Calculated properties

When ZrMoN₂ (space group P-3m1) is calculated with DFT (PBEsol), the conventional cell volume is 43.41 Å³ and the number of formula units Z is 1.

When Th₂Ni₇ (space group R-3m) is calculated with DFT (r2SCAN), the conventional cell volume (hexagonal axes, 54 atoms) is 780.3 Å³.

When CdIn2SnP4 (space group I-4) is calculated with r2SCAN+rVV10, the conventional cell volume (Z = 2) is 405.3 Å³.

We ran r2SCAN+rVV10 on Ba₂Fe₂O₅ (space group I4/mmm) and found that its conventional cell volume is 257.0 Å³ and its number of formula units Z is 2.

We ran DFT (PBEsol) on Ba₂SnP₂ (space group P2₁/c) and found that its conventional cell volume (20 atoms) is 613.6 Å³.

We ran DFT (PBE) on La₅SbSe₄ (space group I4/mmm) and found that its conventional cell volume is 597.4 Å³ and its number of atoms in the cell is 20.

When Sb₂Te₃ (space group P6₃mc) is calculated with r2SCAN+rVV10, the conventional cell volume is 330.5 Å³, the number of atoms in the cell is 10 and the volume per atom is 33.05 Å³.

We ran DFT (r2SCAN) on WTi₃N₄ (space group P3m1) and found that its conventional cell volume is 95.94 Å³ and its number of formula units Z is 1.

When Pt₄Ag₅ (space group I4/mmm) is calculated with DFT (r2SCAN), the conventional cell volume (18 atoms) is 293.0 Å³.

We ran DFT (r2SCAN) on ReB2-type RuB₂ and found that its conventional cell volume is 53.40 Å³ and its number of atoms in the cell is 6.

We ran DFT (PBEsol) on LuYPCl (space group R3m) and found that its conventional cell volume (hexagonal axes, Z = 3) is 254.0 Å³.

When CaLaIrGa (space group Amm2) is calculated with DFT (r2SCAN), the conventional cell volume (Z = 2) is 199.0 Å³.